Formula & Theory & Spacing [Å] \\
\hline
Ir (111)/Si-terminated RuSi (111) interface & r2SCAN+rVV10 & 1.85 \\
Al (001)/ZnO (10−10) interface & r2SCAN+rVV10 & 1.92 \\
CuAu (101)/MoO3 (100) interface & r2SCAN+rVV10 & 2.12 \\
TiAl (101)/BaO (110) interface & r2SCAN+rVV10 & 2.30 \\
Ni (001)/α-cristobalite-structured SiO2 (001) interface & r2SCAN+rVV10 & 1.54 \\
Pt3Sn (111)/NaTaO3 (001) interface & r2SCAN+rVV10 & 2.17 \\
Mo (110)/KTaO3 (110) interface & r2SCAN+rVV10 & 1.38 \\
Zn (0001)/tetragonal zirconia-structured ZrO2 (101) interface & r2SCAN+rVV10 & 2.33 \\
Sb (0001)/corundum-structured Al2O3 (0001) interface & r2SCAN+rVV10 & 2.65 \\
Au (111)/WO3 (010) interface & r2SCAN+rVV10 & 2.13 \\
Ni (001)/Si2N2O (110) interface & r2SCAN+rVV10 & 1.72 \\